| Compound | Symmetry | Method | Formation energy relative to the convex hull [meV/atom] | E_coh [eV/atom] | Mass density [g cm⁻³] |
|---|---|---|---|---|---|
| monoclinic BaGaF₅ | P2₁ | r2SCAN | 13 | 4.84 | 5.10 |